Simulation summary

formula; space group; theory; result
Li4GeO4; P-1; rigid-ion Morse (force field); "cell volume V 184.8 Å³; number of atoms in the cell 18"
intermetallic Hf3NbRh12; Im-3m; r2SCAN; conventional cell volume (Z = 2) 475.1 Å³
PbLa2SbTe2; P-4m2; r2SCAN; "conventional cell volume 193.2 Å³; number of formula units Z 1"
CaTiW(PO4)3; Cc; r2SCAN+U; unit cell volume (Z = 4) 961.2 Å³
Ag2Mg4Ga2Se7S; Pm; r2SCAN; "cell volume V 402.2 Å³; number of formula units Z 1"
Cs2SN2; R-3m; PET-MAD-S 1.6+D3(BJ) (machine-learned potential); unit cell volume (hexagonal axes, 15 atoms) 438.0 Å³
VB; Fm-3m; r2SCAN; "unit cell volume 77.84 Å³; number of atoms in the cell 8; volume per atom 9.730 Å³"
intermetallic Zn3InBi3; C222; r2SCAN+rVV10; unit cell volume (Z = 4) 821.2 Å³
Sr2ZrTaO6; Fm-3m; SG4; "unit-cell volume 542.7 Å³; number of formula units Z 4"
Au3VS3Te; R3m; SevenNet-l3i5 (machine-learned potential); "unit cell volume (hexagonal axes) 698.2 Å³; number of formula units Z 3"
Ba12CoMo11O48 (barium cobalt molybdenum oxide); C2; r2SCAN+U; "unit cell volume 2402 Å³; number of atoms in the cell 144"
intermetallic Ti4LiCu; Cmmm; BEEF-vdW; "unit cell volume (Z = 2) 191.7 Å³; volume per atom 15.97 Å³"
MgHg2Zn3O6; C2; PBEsol; "conventional cell volume 324.4 Å³; number of formula units Z 2"
BaFeH8 (barium iron hydride); I-4m2; HSE06; "cell volume V 184.2 Å³; number of formula units Z 2"
cubic BP; -; HSE06; "unit cell volume 92.64 Å³; number of atoms in the cell 8"
intermetallic Ta5Mo3; Im-3m; LDA; "volume of the unit cell 261.2 Å³; number of atoms in the cell 16"